First-principles data

trigonal NaCs<sub>2</sub>I<sub>3</sub> (space group P-3m1, #164) | PET-MAD-S 1.6 (machine-learned potential) | volume of the conventional unit cell (6 atoms) 290.1 Å³
cubic MoC (space group Fm-3m) | DFT (PBEsol) | unit-cell volume 81.14 Å³ | number of formula units Z 4 | volume per atom 10.14 Å³
YScF6 (space group P21/m) | DFT (r2SCAN) | unit cell volume (16 atoms) 183.8 Å³
monoclinic Au<sub>2</sub>SiBi<sub>2</sub> (space group P2<sub>1</sub>/m, #11) | DFT (PBEsol) | conventional cell volume (Z = 2) 241.5 Å³
orthorhombic PdCs<sub>2</sub>S<sub>2</sub> (space group Immm, #71) | DFT (LDA) | unit cell volume (Z = 2) 267.6 Å³
rhombohedral Pb<sub>2</sub>Ca (space group R-3m, #166) | DFT (PBEsol) | volume of the conventional unit cell (hexagonal axes) 296.7 Å³ | number of formula units Z 3 | volume per atom 32.97 Å³
ScTaZn4 (space group P63mc) | hybrid DFT (HSE06) | unit cell volume (Z = 2) 190.8 Å³
monoclinic GeSn<sub>8</sub>C (space group Cm, #8) | DFT (PBEsol) | conventional cell volume (20 atoms) 577.6 Å³ | volume per atom 28.88 Å³
orthorhombic Zn<sub>2</sub>GeO<sub>4</sub> (space group Cmmm, #65) | SevenNet-0 (machine-learned potential) | unit cell volume (Z = 2) 152.9 Å³
orthorhombic Be<sub>2</sub>SeS (space group Pmn2<sub>1</sub>, #31) | r2SCAN+rVV10 | conventional cell volume 125.2 Å³ | number of formula units Z 2
ScRuNiGa (space group F-43m) | DFT (PBEsol) | unit cell volume (16 atoms) 222.0 Å³ | volume per atom 13.87 Å³
trigonal Pt<sub>2</sub>HfLaGe<sub>2</sub> (space group P-3m1, #164) | DFT (r2SCAN) | volume of the conventional unit cell (Z = 1) 120.1 Å³ | volume per atom 20.02 Å³
monoclinic MoBrCl<sub>3</sub> (space group C2/m, #12) | rVV10 | unit cell volume (Z = 4) 486.9 Å³
TiMo2RuN2 (space group Imm2) | hybrid DFT (HSE06) | unit cell volume 138.0 Å³ | number of atoms in the cell 12
orthorhombic Bi<sub>2</sub>Se<sub>2</sub>S (space group Pnma, #62) | vdW-DF-cx | cell volume 532.2 Å³ | number of formula units Z 4 | volume per atom 26.61 Å³
orthorhombic Ni<sub>2</sub>SiP (space group Pmc2<sub>1</sub>, #26) | DFT (r2SCAN) | conventional cell volume (8 atoms) 95.84 Å³